Simulation summary

- Sb4SSeTe4 (Pm): BEEF-vdW unit cell volume (10 atoms) 329.1 Å³
- titanium (Ti) (Fm-3m): CHGNet 0.3.0 (machine-learned potential) cell volume (4 atoms) 69.74 Å³
- Li2AuPO4 (Pmn21): HSE06 unit cell volume (16 atoms) 191.8 Å³
- AsP (P-3m1): vdW-DF-C09 (remark: doubtful: it relaxed to a cell whose proportions differ from the given one's by over 8%) unit cell volume 85.80 Å³, number of atoms in the cell 4
- MnCo2 (P-3m1): r2SCAN volume of the unit cell (Z = 1) 35.52 Å³
- zinc orthostannate (Zn2SnO4) (R-3): HSE06 cell volume V (hexagonal axes, 126 atoms) 1647 Å³
- PtPdSi (F-43m): LDA volume of the conventional unit cell (Z = 4) 178.0 Å³, volume per atom 14.83 Å³
- TiSnO4 (I41md): HSE06 unit-cell volume 268.7 Å³, number of atoms in the cell 24
- HfTiC2 (P4/mmm): PET-OMAD-S (machine-learned potential) volume of the conventional unit cell 44.71 Å³, number of formula units Z 1
- FeSbSe (P21/c): r2SCAN unit cell volume (Z = 4) 215.8 Å³
- YPt3Ge (P4mm): HSE06 cell volume (Z = 1) 92.78 Å³
- HgZn3Se4 (P3m1): r2SCAN unit cell volume 194.5 Å³, number of formula units Z 1
- fcc aluminum: PW91 volume of the conventional unit cell 66.42 Å³, number of atoms in the cell 4
- MgSnF4 (C2): r²SCAN+rVV10 cell volume V (Z = 4) 329.0 Å³, volume per atom 13.71 Å³
- Ag3LiS2 (Ibam): PBEsol cell volume V 496.8 Å³, number of formula units Z 4
- SrSbVO5 (P-1): r2SCAN cell volume 251.7 Å³, number of formula units Z 2
- Ta4Pt (Fmmm): PET-MAD-S 1.6 (machine-learned potential) unit cell volume 346.9 Å³, number of atoms in the cell 20, volume per atom 17.35 Å³
- ZnPtH6 (R-3): HSE06 conventional cell volume (hexagonal axes, 24 atoms) 207.2 Å³, volume per atom 8.633 Å³
- Hf12Co15Al32 (P4/mmm): r2SCAN cell volume V (59 atoms) 852.5 Å³
- MnNi2 (I4/mmm): PBE cell volume 70.74 Å³, number of formula units Z 2, volume per atom 11.79 Å³
- MnNi3O4 (P2/m): PBEsol cell volume V 72.67 Å³, number of atoms in the cell 8
- Sr2BaAl (P4mm): HISS cell volume 184.1 Å³, number of formula units Z 1
- Pt2Co3Ni3 (C2/m): MACE-MPA-0 (machine-learned potential) conventional cell volume (16 atoms) 198.3 Å³, volume per atom 12.39 Å³
- Ta3NbRe4 (I4/mmm): r2SCAN unit cell volume 259.2 Å³, number of formula units Z 2, volume per atom 16.20 Å³
- LiCaCeCl6 (P-31c): r²SCAN+U unit cell volume (18 atoms) 479.7 Å³, volume per atom 26.65 Å³
- TiSi2O6 (C2): PET-MAD-S 1.6 (machine-learned potential) cell volume (18 atoms) 259.7 Å³
- gallium phosphide (GaP) (P63/mmc): GFN1-xTB (tight binding) cell volume V 75.55 Å³, number of formula units Z 2, volume per atom 18.89 Å³
- CaF2-type iron disilicide: PBE unit cell volume (12 atoms) 156.4 Å³, volume per atom 13.03 Å³
- Ca3ScAu4 (Im-3m): r2SCAN cell volume V (16 atoms) 352.5 Å³
- La4Cu6MnS10 (P-1): rVV10 cell volume V 418.1 Å³, number of atoms in the cell 21, volume per atom 19.91 Å³
- ThBN (Cmcm): r²SCAN+rVV10 volume of the unit cell 160.4 Å³, number of formula units Z 4
- CuTeSe2 (Cm): r²SCAN+rVV10 volume of the conventional unit cell 191.0 Å³, number of atoms in the cell 8